Sc7Ga2Te2 (Imm2) was studied in r2SCAN, where its enthalpy of formation equals -0.8 eV/atom. SrTa2O6 (#162) was studied in PBEsol, where its enthalpy of formation equals -3.1 eV/atom. Within r2SCAN, La4Ir2Ag5 (#10) is found to have an enthalpy of formation of -0.4 eV/atom. Within rVV10, C10H6P4O4 (#69) is found to have an enthalpy of formation of -0.2 eV/atom. Cd3PBrI2 (Pm) was studied in AM05, where its enthalpy of formation equals -0.5 eV/atom. IrSF (#76) was studied in r2SCAN+rVV10, where its enthalpy of formation equals -0.8 eV/atom. Within r2SCAN, CuGaAl4 (#141) is found to have an enthalpy of formation of -0.1 eV/atom. Within r2SCAN, SrLaGaO4 (#19) is found to have an enthalpy of formation of -3.0 eV/atom. Within r2SCAN+U+rVV10, CsMgFe2I8 (P1) is found to have an enthalpy of formation of -0.8 eV/atom. Within r2SCAN+rVV10, Ge2AsTe6 (#15) is found to have an enthalpy of formation of 0.1 eV/atom. Within r2SCAN, Sc3Rh4Ga2 (#164) is found to have an enthalpy of formation of -0.9 eV/atom. Within r2SCAN, Mn3RhAs4 (#10) is found to have an enthalpy of formation of -0.4 eV/atom. InTe2 (#164) was studied in r2SCAN, where its enthalpy of formation equals -0.2 eV/atom. Within r2SCAN+rVV10, As2Te2Se (#14) is found to have an enthalpy of formation of 0.0 eV/atom. Within r2SCAN-L, ZnTa3B8 (#191) (remark: doubtful: it includes the strain energy of another functional's geometry) is found to have an enthalpy of formation of -0.4 eV/atom. Within SevenNet-l3i5 (machine-learned potential), CaAuP (#194) is found to have an enthalpy of formation of -0.9 eV/atom. Ti2MoPt (#225) was studied in r2SCAN, where its enthalpy of formation equals -0.7 eV/atom. Ti2Ni (#139) was studied in r2SCAN, where its enthalpy of formation equals -0.3 eV/atom. Measurements on Ti2Ni (Fd-3m) find a formation enthalpy of -83.68 kJ/mol, or -0.2891 eV/atom (298 K). CaLaMg14 (#187) was studied in r2SCAN, where its enthalpy of formation equals 0.0 eV/atom. Rb2KNaBr4 (#10) was studied in r2SCAN+rVV10, where its enthalpy of formation equals -1.9 eV/atom. Within r2SCAN+U, FeP2O7 (#12) is found to have an enthalpy of formation of -2.0 eV/atom. Ni11Fe2O14 (#2) was studied in r2SCAN+U, where its enthalpy of formation equals -1.3 eV/atom. Within r2SCAN, Ag4H3F (#139) is found to have an enthalpy of formation of 0.0 eV/atom. Sn2PtS4Se2 (#12) was studied in r2SCAN+D3(BJ), where its enthalpy of formation equals -0.6 eV/atom.